Computed values

crystal	space group	theory	compression modulus [GPa]
TiNi4Ga3	P4/mmm	r2SCAN meta-GGA	179